Computed values

| crystal | space group | system | functional | average nearest-neighbor distance ⟨d$_{NN}$⟩ [angstrom] | ⟨d$_{NN}$⟩ (Cu site, 2-fold coordination) [angstrom] |
|---|---|---|---|---|---|
| PdCuO2 | C2/m | on the lattice of PdAgO2 | DFT (r2SCAN) | 1.945 | 1.921 |